We ran r2SCAN+U+rVV10 on monoclinic Br2CuFK in P2_1/m and found that its maximum spin moment within an atomic sphere is 0.61 Bohr magnetons.
We ran r²SCAN on triclinic Ag2F8SrZn in P-1 and found that its maximum spin moment within an atomic sphere is 0.56 Bohr magnetons.
When rhombohedral O6ScVY2 in R3 is calculated with r2SCAN+U, the maximum spin moment within an atomic sphere is 1.53 Bohr magnetons.
When tetragonal CrPd9Sb2 in P4/mmm is calculated with r²SCAN, the maximum spin moment within an atomic sphere is 3.54 Bohr magnetons.
We ran r2SCAN+rVV10 on monoclinic Ce2Rb3S6Sn in C2/m and found that its maximum spin moment within an atomic sphere is 0.57 Bohr magnetons.
We ran r2SCAN+rVV10 on monoclinic K3Np2Se6Tl in C2/m and found that its maximum spin moment within an atomic sphere is 3.02 Bohr magnetons.
When tetragonal InPu in P4/mmm is calculated with r²SCAN, the maximum spin moment within an atomic sphere is 5.40 Bohr magnetons.
When trigonal LaO6OsTi in P312 is calculated with r²SCAN, the maximum spin moment within an atomic sphere is 1.38 Bohr magnetons.
When monoclinic Ni2Sc8Zn in C2/m is calculated with r²SCAN, the maximum spin moment within an atomic sphere is 0.39 Bohr magnetons.
When orthorhombic KLiS3U in Cmcm is calculated with r²SCAN, the maximum spin moment within an atomic sphere is 1.91 Bohr magnetons and the E(best non-AM order) − E(best AM order) is -15 meV per magnetic atom.
When orthorhombic Fe4P4Ti3 in Immm is calculated with r²SCAN, the maximum spin moment within an atomic sphere is 1.13 Bohr magnetons and the E(best non-AM order) − E(best AM order) is -15 meV per magnetic atom.
We ran r2SCAN+rVV10 on triclinic N3OsRb4 in P-1 and found that its maximum spin moment within an atomic sphere is 0.23 Bohr magnetons.
We ran r2SCAN+U on LaMn3Ga4O12 in Im-3 and found that its maximum spin moment within an atomic sphere is 3.37 Bohr magnetons.
We ran r2SCAN+rVV10 on monoclinic Br12OsSe2 in C2/m and found that its maximum spin moment within an atomic sphere is 1.22 Bohr magnetons.
When orthorhombic FeGa4RhSc2 in Amm2 is calculated with r²SCAN, the maximum spin moment within an atomic sphere is 2.57 Bohr magnetons.
When MgFe6Ga6 in Immm is calculated with r²SCAN, the maximum spin moment within an atomic sphere is 2.44 Bohr magnetons and the E(best non-AM order) − E(best AM order) is -106 meV per magnetic atom.